Simulation summary

Calculations on P2Se2O9 (Cc) with r2SCAN meta-GGA yield a highest polar longitudinal frequency of 1210 cm-1.

With r2SCAN meta-GGA, we obtain for tetragonal KAgF₄ (potassium tetrafluoroargentate) (I4/mcm, No. 140) a highest polar longitudinal frequency of 630 cm-1.

With r2SCAN and r2SCAN+rVV10, we obtain for GaSbS3 (Pnma) a highest polar longitudinal frequency of 411 cm-1.

Calculations on monoclinic Ni₂P₂O₇ (nickel diphosphate) (C2/m, No. 12) with r2SCAN+U and HSE06 yield a highest polar longitudinal frequency of 1261 cm-1.

Calculations on tetragonal KMgSb (P4/nmm, No. 129) with r2SCAN and r2SCAN+rVV10 yield a highest polar longitudinal frequency of 274 cm-1.

With r2SCAN meta-GGA, we obtain for trigonal BiInTeO₆ (P3̄1c, No. 163) a highest polar longitudinal frequency of 687 cm-1.

Calculations on monoclinic ordered Sn₀.₅Si₀.₅F₃ (C2/c, No. 15) with r2SCAN meta-GGA yield a highest polar longitudinal frequency of 850 cm-1.

Calculations on 3C-carborundum with r2SCAN meta-GGA yield a highest polar longitudinal frequency of 979 cm-1. Experiment gives SiC (F-43m) a zone-centre LO phonon of 972.7 cm⁻¹ (3C, Raman scattering).

Calculations on rhombohedral Bi₆MnSe₁₀ (R3̄m, No. 166) with r2SCAN+rVV10 and PBEsol+U yield a highest polar longitudinal frequency of 186 cm-1.

Calculations on hexagonal BaGa(BO₃)F₂ (P6₃/m, No. 176) with r2SCAN meta-GGA yield a highest polar longitudinal frequency of 1370 cm-1.

Calculations on orthorhombic Ba₂HfSeS₃ (Immm, No. 71) with r2SCAN and r2SCAN+rVV10 yield a highest polar longitudinal frequency of 420 cm-1.

With r2SCAN+U and HSE06, we obtain for Li5CrCl8 (Cmmm) a highest polar longitudinal frequency of 398 cm-1.